HSE06+BSE predicts that Ba₃MoO₆ (C2/m, No. 12) has a lowest direct exciton binding energy of 1.256 eV and a lowest bright exciton energy of 3.002 eV. HSE06+BSE predicts that ordered RbMg₀.₅Zn₀.₅F₃ (Fm3̄m, No. 225) has a lowest direct exciton binding energy of 2.198 eV and an index of refraction at 589 nm (excitons included) of 1.556. G0W0+BSE predicts that Ca₂TiGeO₆ (I4/m, No. 87) has a lowest direct exciton binding energy of 0.845 eV, a lowest bright exciton energy of 4.645 eV, an optical reflectivity at a wavelength of 589 nm of 12.84 % and a real refractive index (589 nm) of 2.117. HSE06+BSE predicts that K2HOCl (P21/m) (+1% uniaxial strain along [001]) has a lowest direct exciton binding energy of 1.323 eV, a lowest bright exciton energy of 4.167 eV and an index of refraction at 589 nm (excitons included) of 1.682. HSE06+BSE predicts that C6H10N4O (P-1) (at 1 GPa) has a lowest direct exciton binding energy of 2.748 eV and a lowest bright exciton energy of 3.708 eV. HSE06+BSE gives Fr2NiH4 (I4/mmm) (at 4.5 GPa) a lowest direct exciton binding energy of 1.523 eV, a lowest bright exciton energy of 2.198 eV and a strong-absorption onset (α = 10 μm⁻¹) of 2.191 eV. HSE06+BSE gives Li₃AgCl₄ (I4̄2m, No. 121) a lowest direct exciton binding energy of 1.281 eV, a lowest bright exciton energy of 3.830 eV and an index of refraction at 589 nm (excitons included) of 1.828. HSE06+BSE predicts that Li₂HfCl₆ (R3̄, No. 148) (-3% uniaxial strain along [11-20]) has a lowest direct exciton binding energy of 1.744 eV, a lowest bright exciton energy of 4.152 eV and an index of refraction at 589 nm (excitons included) of 1.971. G0W0+BSE predicts that C₈H₂₆Al₂N₄ (P1̄, No. 2) (at 3 GPa) has a lowest direct exciton binding energy of 0.895 eV, a lowest bright exciton energy of 5.415 eV and an index of refraction at 589 nm (excitons included) of 1.745. HSE06+BSE gives KBa₂BiO₅ (Immm, No. 71) a lowest direct exciton binding energy of 0.948 eV. HSE06+BSE predicts that Sr₂SnH₈ (C2/m, No. 12) (+2% biaxial strain in the (001) plane) has a lowest direct exciton binding energy of 0.713 eV and an index of refraction at 589 nm (excitons included) of 2.215. HSE06+BSE predicts that M'-LuTaO₄ (P2/c, No. 13) (remark: doubtful) has a lowest direct exciton binding energy of 1.089 eV, a lowest bright exciton energy of 5.193 eV and an index of refraction at 589 nm (excitons included) of 2.205. HSE06+BSE gives BN (R3m) a lowest direct exciton binding energy of 0.517 eV and an index of refraction at 589 nm (excitons included) of 2.086. Experiment gives BN (4-coordinated) a refractive index of 2.117 (at 589 nm). Experiment gives BN (hBN, P63/mmc) an exciton binding energy of 149 meV (single crystal, optical absorption and cathodoluminescence). HSE06+BSE predicts that ordered Sc₀.₅Al₀.₅N (P4̄m2, No. 115) (+2% biaxial strain in the (110) plane, other dimensions held) has a lowest direct exciton binding energy of 0.457 eV and an index of refraction at 589 nm (excitons included) of 2.451. HSE06+BSE gives CO₂ (Pbcn, No. 60) a lowest direct exciton binding energy of 4.563 eV and an index of refraction at 589 nm (excitons included) of 1.491. When CO2 (solid, Pa-3) is measured, the refractive index is 1.41 (at 589 nm). HSE06+BSE gives Li₂O (Pnma, No. 62) (+1.6% uniaxial strain along [100], other dimensions held) a lowest direct exciton binding energy of 0.935 eV, a lowest bright exciton energy of 6.504 eV and an index of refraction at 589 nm (excitons included) of 1.799. Experiment gives unstrained Li2O (cubic, Fm-3m) a refractive index of 1.644 (at 589 nm, 298 K). HSE06+BSE gives GaTaO₄ (C2/m, No. 12) a lowest direct exciton binding energy of 1.268 eV, a lowest bright exciton energy of 5.045 eV and an index of refraction at 589 nm (excitons included) of 2.025. HSE06+BSE predicts that MgHfTiO₅ (Cmc2₁, No. 36) (+2.4% biaxial strain in the (001) plane) has a lowest direct exciton binding energy of 1.129 eV, a lowest bright exciton energy of 3.739 eV and an index of refraction at 589 nm (excitons included) of 2.126. HSE06+BSE gives ordered ScTa₀.₅Nb₀.₅O₄ (P1̄, No. 2) a lowest direct exciton binding energy of 0.462 eV and an index of refraction at 589 nm (excitons included) of 2.317. HSE06+BSE gives BNbO4 (I41/amd) a lowest direct exciton binding energy of 0.406 eV, a lowest bright exciton energy of 3.860 eV and an index of refraction at 589 nm (excitons included) of 2.451. HSE06+BSE gives BeHF (I2₁2₁2₁, No. 24) (-3% biaxial strain in the (100) plane, other dimensions held) a lowest direct exciton binding energy of 1.678 eV, a lowest bright exciton energy of 6.478 eV and an index of refraction at 589 nm (excitons included) of 1.580. HSE06+BSE predicts that CsC2O2 (C2/m) (-1.2% uniaxial strain along [010]) has a lowest direct exciton binding energy of 2.919 eV. HSE06+BSE gives a sheet of MoSSe (Pmmn) (1 layer) a lowest direct exciton binding energy of 0.519 eV and a lowest bright exciton energy of 1.618 eV. HSE06+BSE predicts that Cs₂CdO₂ (I4/mmm, No. 139) (on the lattice of Rb2CdO2) has a lowest direct exciton binding energy of 1.133 eV.